{"compound": "trigonal Ca6N3I2Cl", "space_group": "#164", "method": "HSE06", "calculated least direct gap [eV]": 3.49, "calculated band gap with spin-orbit coupling [eV]": 3.12, "calculated least direct gap with spin-orbit coupling [eV]": 3.26}
{"compound": "monoclinic La6BiP2Se3", "space_group": "#12", "method": "r²SCAN+rVV10", "states at the Fermi level [per eV per atom]": 0.39}
{"compound": "amorphous Ge40Ga25Se35", "method": "r²SCAN+rVV10", "remark": "a learned potential made the glass; its conductivities tend to be high", "Cahill-Pohl minimum thermal conductivity at 300 K [W/(m K)]": 0.52, "Cahill-Pohl minimum thermal conductivity at high temperature [W/(m K)]": 0.54, "longitudinal speed of sound [km/s]": 3.80, "transverse speed of sound [km/s]": 2.19}
{"compound": "orthorhombic Y2Pt4Ga3", "space_group": "#64", "method": "r2SCAN", "reflectance (450 nm) [%]": 44, "reflectance (550 nm) [%]": 51, "reflectance (633 nm) [%]": 53, "reflectance (650 nm) [%]": 54}
{"compound": "alpha-UH2O4", "system": "Pu-on-U substitution (Pu_U), substitution level 1/8", "method": "OFR2", "remark": "doubtful", "calculated widest gap near the Fermi level [eV]": 0.778}
{"compound": "hexagonal CsSrCO3F", "space_group": "#187", "system": "+0.75% biaxial strain parallel to (11-20)", "method": "PBEsol", "calculated smallest direct gap [eV]": 4.351}
{"compound": "Lu", "space_group": "P63/mmc", "system": "-1.5% uniaxial strain along [11-20]", "method": "SevenNet-l3i5 (machine-learned potential)", "energy relative to the unstrained cell [meV/atom]": 0.815, "uniaxial stress, positive in tension [GPa]": -0.601}
{"compound": "monoclinic Cs3Ce2ScTe6", "space_group": "#12", "method": "r²SCAN+rVV10 shifted to the HSE06 gap", "refractive index at 589 nm (perpendicular to the ab plane)": 2.33, "refractive index at 589 nm (along b)": 2.48, "refractive index at 589 nm (along a)": 2.48}